Calculated properties

Crystal, Space group, Method, Result
rhombohedral RbPbF3, R3c, hybrid DFT (HSE06), calculated band gap 5.21 eV
orthorhombic Cs2CuNbTe4, Fddd, hybrid DFT (HSE06), calculated least direct gap 1.94 eV; calculated band gap with spin-orbit coupling 1.75 eV
tetragonal TlAuF4, I4/mcm, hybrid DFT (HSE06), calculated least direct gap 3.74 eV; density 6.59 g/cm³
"SiC: 4H-SiC with 1 C, 1 O and 1 P added, in charge state −1, structure 8abfba", -, DFT (r2SCAN), energy from the start -7.71 eV